DFT results

crystal  symmetry  theory  remark  formation energy [eV/atom]  observed
Gd2Cu2Cd  P4/mbm  DFT-r2SCAN  -  -0.26  -
trigonal VRu4HfN6  P3m1, #156  DFT-HSE06  doubtful: it includes the strain energy of another functional's geometry  -0.06  -
tetragonal ZrSb4O8  P-4b2, #117  r²SCAN+rVV10  -  -1.89  -
PdAl4Si  I41/amd  DFT-r2SCAN  -  -0.33  -
rhombohedral BiFeO3  R3c  r²SCANh  -  -1.53  -
YFe3  R-3m  MACE-MPA-0 (a learned potential that was trained on PBE), at its own relaxed structure and not DFT's  -  -0.06  -
KGa2PaBr8  P2/m  r²SCAN+rVV10  -  -1.26  -
rhombohedral Ga3Se3S  R-3m, #166  SevenNet-0 (machine-learned potential)  -  -0.46  -
triclinic Yb4As4O11  P1, #1  DFT-r2SCAN  -  -2.23  -
tetragonal Cu2Nb3  I4/mmm, #139  DFT-HSE06  -  0.04  -
orthorhombic BaTi2O5 (BT2)  Pnma, #62  DFT-r2SCAN  -  -3.39  -
monoclinic IrSbSe4  C2/m, #12  r²SCAN+rVV10  -  -0.36  -
B1 rubidium chloride  -  DFT-HSE06  -  -2.07  formation enthalpy = -430.4 kJ/mol (rock-salt, 298 K)
tetragonal Na2Fr3F5  I4/mmm, #139  DFT-r2SCAN  -  -2.82  -
WC-type ZrSe  P-6m2  r²SCAN+rVV10  -  -1.59  -
Ta6AlGe  Pm-3  rSCAN  doubtful: it includes the strain energy of another functional's geometry  -0.17  -